| Crystal | Space group | Functional | Remark | Result |
|---|---|---|---|---|
| Pt₂CaSi₂ | I4/mmm | r²SCAN | - | net moment 0.00 μB/formula unit |
| Mn₃Mg₃Se₄Te₂ | P3m1 | HSE06 | not the ground state | magnetic moment per formula unit 15.0 μB |
| silver tungstate | P31m | r²SCAN | - | magnetic moment 0.00 μB/formula unit |
| KSbP₂S₆ | P2₁ | r²SCAN | - | magnetic moment 0.00 μB per formula unit |
| MgGe2F6 | Pnnm | PBE | - | total magnetic moment 0.00 μB per formula unit |
| lithium zinc thiophosphate | P4̄2c | r2SCAN+rVV10 | - | magnetic moment 0.00 μB per formula unit |
| Mn₄La₃Si₄ | I4̄3m | r²SCAN | - | net magnetisation per formula unit 0.00 μ_B |
| Y2CoSi2 | C2/m | r2SCAN+rVV10 | - | total spin moment 1.31 μB/formula unit |
| SrFe2O5 | C2/m | r2SCAN+U | - | net moment 1.00 μB/formula unit |
| Cu8Ge3 | C2/m | r2SCAN+rVV10 | - | net moment per formula unit 0.00 μB |
| Na3PO3S | R3c | r2SCAN+rVV10 | - | total spin moment 0.00 μB/formula unit |
| La2CoCuI | Amm2 | r²SCAN | - | net moment per formula unit 0.00 μB |
| Heusler GaHfNi₂ | - | LDA | - | total spin moment per formula unit 0.00 μB |
| gadolinium hexaboride | Pm3̄m | HSEsol | in its own antiferromagnetic order | net moment 0.00 μB/formula unit |
| ZrTiC | Pmmn | r²SCAN | - | net moment 0.00 μB/formula unit |
| PdRb₂GeO₄ | P2₁ | r²SCAN | - | total spin moment 0.00 μB/formula unit |
| RuLa₂LiO₆ | P2₁/c | PBEsol+SOC | not the ground state | total spin moment 2.98 μB per formula unit |
| Rh3Cu2Ag2 | Cmcm | PBEsol | - | total spin moment 0.27 μB per formula unit |
| VCuS₂ | P3̄m1 | AM05 | not the ground state | net moment per formula unit 0.00 μB |
| Ti₂Co₃YN₄ | Amm2 | r²SCAN | the magnetic order is undecided | total magnetic moment 6.14 μB/formula unit |
| LaAgSb2 | P4/nmm | r²SCAN | - | total magnetic moment 0.00 μB/formula unit |
| Ruddlesden–Popper V₂Sr₃O₇ | - | HSE06 | - | magnetic moment 0.00 μB per formula unit |
| MgPdH6 | Fm-3m | r²SCAN | - | total magnetic moment 0.00 μB/formula unit |
| Hg₄Cu₈AgSi₃Te₈Se₈ | C2 | r2SCAN+rVV10 | - | net magnetic moment 0.00 μB per formula unit |
| Li5Pd | P6322 | r²SCAN | - | total spin moment 0.00 μB/formula unit |
| Fe₁₂NaRb₃O₂₀ | F23 | r2SCAN+U | - | net magnetic moment 0.00 μB per formula unit |
| W3VS8 | P-6m2 | r²SCAN | another spin order may be lower | total magnetic moment 0.94 μB/formula unit |
| ZrS2 | P-3m1 | HSE06+D3 | - | net moment 0.00 μB/formula unit |
| In₂Te₂S | Imm2 | r2SCAN+rVV10 | - | total spin moment per formula unit 0.00 μB |
| BaCsSb | P6̄m2 | r2SCAN+rVV10 | - | net magnetic moment 0.00 μB per formula unit |
| cesium lead iodide | R3̄ | r2SCAN+rVV10 | - | magnetic moment 0.00 μB per formula unit |
| Gd2Ge2O7 | P1 | r²SCAN | the magnetic order is undecided | net magnetisation per formula unit 0.00 μ_B |